formula, space group, case, method, result
Ti₂FeSi₂, P4/mbm, "+1.5% biaxial strain in the (100) plane, other dimensions held", PBEsol+DMFT, electronic heat capacity coefficient γ 19.325 mJ/(mol K²)
AuTi₆As₂, P-62m, -, DFT (r2SCAN), energy above hull 74 meV/atom; cohesive energy 4.83 eV/atom; states at Fermi level 0.64 per eV per atom; unenhanced Sommerfeld coefficient 13.59 mJ/(mol K²); density 7.07 g/cm³; formation energy with spin-orbit coupling -0.709 eV/atom
NiCo₆P₄, P-6m2, -, DFT (r2SCAN), energy above hull 44 meV/atom; cohesive energy 4.67 eV/atom; states at Fermi level 0.38 per eV per atom; unenhanced Sommerfeld coefficient 10.0 mJ/(mol K²); density 7.54 g/cm³
AuPtBaAs₂, P4/nmm, -, DFT (r2SCAN), energy above hull 77 meV/atom; cohesive energy 4.18 eV/atom; states at Fermi level 0.27 per eV per atom; unenhanced Sommerfeld coefficient 3.20 mJ/(mol K²); density 10.28 g/cm³; formation energy with spin-orbit coupling -0.793 eV/atom
Mn₄CaGe₆, I-42m, -, PBEsol+DMFT, electronic heat capacity coefficient γ 114.7 mJ/(mol K²)
Pt₅Ti₃, Fmmm, -, DFT (r2SCAN), energy above hull 68 meV/atom; cohesive energy 6.26 eV/atom; states at Fermi level 0.45 per eV per atom; unenhanced Sommerfeld coefficient 8.48 mJ/(mol K²); density 15.21 g/cm³; formation energy with spin-orbit coupling -0.937 eV/atom
FeCo3B4, Pm, "-2.25% uniaxial strain along [010], other dimensions held", PBEsol+DMFT, electronic heat capacity coefficient γ 28.400 mJ/(mol K²)
SnMgCa₂, Fm-3m, -, DFT (r2SCAN), energy above hull 106 meV/atom; cohesive energy 2.76 eV/atom; states at Fermi level 0.36 per eV per atom; unenhanced Sommerfeld coefficient 3.40 mJ/(mol K²); density 3.26 g/cm³; formation energy with spin-orbit coupling -0.472 eV/atom